KNaTlI<sub>3</sub> (P2<sub>1</sub>/m, #11) by r2SCAN+rVV10 => average volume of potassium atoms by Bader partitioning 23.9 Å³, average volume of sodium atoms by Bader partitioning 10.3 Å³, average volume of thallium atoms by Bader partitioning 33.1 Å³, average volume of iodine atoms by Bader partitioning 55.5 Å³
La5Sb4P (R-3m) by r2SCAN+rVV10 => net magnetic moment μ 0.00 μB/atom
teepleite (Na<sub>2</sub>H<sub>4</sub>BO<sub>4</sub>Cl) by HSE12 => computed largest gap near E<sub>F</sub> 7.180 eV, computed HOMO-LUMO gap 7.180 eV
ScCl<sub>3</sub>(0001) on top of Sb<sub>2</sub>Te<sub>3</sub>(0001) by r2SCAN+rVV10 => interfacial work of separation 0.17 J/m^2, minimum interfacial distance 3.64 Å, interface dipole -0.01 eV
CaMg<sub>3</sub>O<sub>4</sub> (Cmmm, #65) by r2SCAN => most intense Raman peak 592 1/cm, strongest Raman peak area as % of total spectral area 31, differential Raman cross section per unit volume of the strongest line 4.5 ×10⁻⁹ per cm per sr, combined scattering efficiency of all Raman-active modes 15 ×10⁻⁹ per cm per sr, mean ε<sub>∞</sub> 3.24
Mo<sub>3</sub>Fe<sub>3</sub>C (Fd-3m, #227) by r2SCAN => N(E<sub>F</sub>) 0.79 per eV per atom
AlGaAs<sub>2</sub>(110) with a PtSi overlayer by r2SCAN => areal energy density of the interface 0.811 J/m^2
non-crystalline Ge<sub>5</sub>S<sub>37</sub>Sb<sub>58</sub> by r2SCAN+rVV10 (remark: a learned potential made the glass; this method failed its lab check; its conductivities tend to be low) => thermal conductivity (Allen-Feldman, 100 K) 0.145 W/m·K, thermal conductivity (Allen-Feldman, 150 K) 0.155 W/m·K, thermal conductivity (Allen-Feldman, 200 K) 0.159 W/m·K, thermal conductivity (Allen-Feldman, 250 K) 0.161 W/m·K, thermal conductivity (Allen-Feldman, 400 K) 0.164 W/m·K, thermal conductivity (Allen-Feldman, 500 K) 0.165 W/m·K